crystal  method  shortest film–substrate distance [Å]  interface dipole [eV]
P63/mcm Ti5Si3(0001) on P63/mmc LiO(10-10)  r²SCAN+rVV10  1.75  1.15
hexagonal TaS2 (0001) grown on tetragonal NiSi3P4 (101)  r²SCAN+rVV10  2.19  1.03